{"compound": "Ca3YTe4", "space_group": "P4/mmm", "method": "r²SCAN", "magnetic moment [μB/formula unit]": 0.00}
{"compound": "LaYbBiTe", "space_group": "F-43m", "method": "r²SCAN+rVV10", "magnetic moment [μB per formula unit]": 0.00}
{"compound": "orthorhombic Pd5PtSnSi2", "space_group": "P212121, #19", "method": "r²SCAN", "net magnetisation per formula unit [μB]": 0.00}
{"compound": "hexagonal Y6Cu2Ag", "space_group": "P-62m, #189", "method": "r²SCAN+rVV10", "total magnetic moment [μB per formula unit]": 0.00}
{"compound": "tetragonal LaNiSi", "space_group": "I41md, #109", "method": "r²SCAN", "total spin moment [μB per formula unit]": 0.00}
{"compound": "hexagonal CoAg", "space_group": "P-6m2, #187", "method": "PBE", "remark": "doubtful; another spin order may be lower", "net moment [μB/formula unit]": 1.75}
{"compound": "hexagonal VZn3", "space_group": "P63/mmc, #194", "method": "HSE06", "remark": "another spin order may be lower", "total spin moment per formula unit [μB]": 1.34}
{"compound": "spinel CuGa2O4", "space_group": "Fd-3m, #227", "method": "HSE06", "remark": "another spin order may be lower", "total magnetization [μB per formula unit]": 1.00}